Simulation summary

WC gives NaCaYF6 [P3] (remark: doubtful) a reciprocal of the direction-averaged inverse hole effective mass of 4.360 m₀.
vdW-DF-cx predicts that FI<sub>2</sub>La [R3m] has a reciprocal of the direction-averaged inverse hole effective mass of 0.716 m₀, a G<sub>H</sub> of 14.30 GPa, a Young's modulus E in the Hill approximation of 36.17 GPa, an elastic stiffness constant C<sub>11</sub> of 74.46 GPa and an elastic stiffness constant C<sub>12</sub> of 30.14 GPa.
HSE06 predicts that intermetallic NaSrHgBi [F-43m] ((001) biaxial strain, ε<sub>∥</sub> = -4.5%, ε<sub>⊥</sub> = 0) (remark: doubtful) has a reciprocal of the direction-averaged inverse hole effective mass of 0.233 m₀.
AK13 gives intermetallic CsKInBi [R3m] a reciprocal of the direction-averaged inverse hole effective mass of 1.158 m₀.